{"compound": "P1 Sb3 Si2 Zn2", "space_group": "C2", "method": "PBEsol0+SOC", "unit cell volume (16 atoms) [Å³]": 390.8}
{"compound": "As2 La1 Ru2", "space_group": "I4/mmm", "method": "DFT-r2SCAN", "conventional cell volume [Å³]": 190.8, "number of formula units Z": 2}
{"compound": "Cu5 Pt6 Sb1", "space_group": "Immm", "method": "DFT-PBEsol", "cell volume V [Å³]": 334.4, "number of atoms in the cell": 24}
{"compound": "F1 K1", "space_group": "Fm-3m", "method": "PET-OMAD-S (machine-learned potential)", "volume of the conventional unit cell [Å³]": 149.7, "number of formula units Z": 4}
{"compound": "matlockite-type SrClF", "method": "RPBE", "volume of the conventional unit cell [Å³]": 130.4, "number of formula units Z": 2}
{"compound": "Mg2 Sb2 Sr1", "space_group": "P-3m1", "method": "rev-vdW-DF2", "unit cell volume [Å³]": 154.8, "number of formula units Z": 1, "volume per atom [Å³]": 30.97}
{"compound": "Al1 As1 Ga1 N1", "space_group": "P3m1", "method": "DFT-PBEsol", "cell volume [Å³]": 65.94, "number of atoms in the cell": 4, "volume per atom [Å³]": 16.49}
{"compound": "Al3 As4 In3 P2", "space_group": "P3m1", "method": "DFT-PBEsol", "cell volume V [Å³]": 294.7, "number of atoms in the cell": 12}
{"compound": "Ca3 Ge3 La2", "space_group": "P6_3/mcm", "method": "DFT-r2SCAN", "unit-cell volume (Z = 2) [Å³]": 480.2}
{"compound": "B1 Mn1 V1", "space_group": "P-62m", "method": "DFT-r2SCAN", "unit-cell volume (9 atoms) [Å³]": 84.78, "volume per atom [Å³]": 9.420}
{"compound": "Rb2Mn3O4", "space_group": "C2/c", "method": "DFT-r2SCAN", "conventional cell volume [Å³]": 568.8, "number of atoms in the cell": 36, "volume per atom [Å³]": 15.80}
{"compound": "O5 Ta2", "space_group": "I4_1/amd", "method": "r2SCAN+U+rVV10", "volume of the unit cell [Å³]": 384.4, "number of atoms in the cell": 28}
{"compound": "Br1 Cs1", "space_group": "P6_3/mmc", "method": "WC", "volume of the unit cell (Z = 2) [Å³]": 226.6}
{"compound": "Cr2WO6", "space_group": "P312", "method": "r2SCAN+U", "unit-cell volume [Å³]": 92.43, "number of formula units Z": 1}
{"compound": "P3 Rh4 Sr1", "space_group": "P4/mmm", "method": "PET-MAD-S 1.6 (machine-learned potential)", "unit cell volume [Å³]": 134.8, "number of atoms in the cell": 8}
{"compound": "As2 Pt1", "space_group": "Pa-3", "method": "DFT-PBEsol", "unit-cell volume [Å³]": 214.5, "number of formula units Z": 4}
{"compound": "CaFe4P12", "space_group": "Im-3", "method": "DFT-r2SCAN", "unit cell volume (Z = 2) [Å³]": 471.2, "volume per atom [Å³]": 13.86}
{"compound": "HgZn26O27", "space_group": "F-43m", "method": "DFT-HSE06", "conventional cell volume (Z = 4) [Å³]": 2616}
{"compound": "Hg6(B3O6)(BO3)", "space_group": "R3", "method": "DFT-r2SCAN", "unit cell volume (hexagonal axes, 57 atoms) [Å³]": 947.3, "volume per atom [Å³]": 16.62}
{"compound": "Br1 Cs1 F2", "space_group": "R-3m", "method": "DFT-PBEsol", "unit cell volume (hexagonal axes) [Å³]": 369.6, "number of atoms in the cell": 12}
{"compound": "L12 TiPd3", "space_group": "Pm-3m", "method": "DFT-r2SCAN", "unit cell volume (4 atoms) [Å³]": 59.00}
{"compound": "IrCuMg4", "space_group": "P4/mmm", "method": "PET-OMAD-S (machine-learned potential)", "cell volume (Z = 1) [Å³]": 119.8}
{"compound": "Al1 Co1", "space_group": "P2_13", "method": "DFT-PBEsol", "volume of the unit cell [Å³]": 93.91, "number of formula units Z": 4}
{"compound": "In1 O6 V2", "space_group": "C2/m", "method": "DFT-r2SCAN", "unit cell volume (18 atoms) [Å³]": 205.5, "volume per atom [Å³]": 11.42}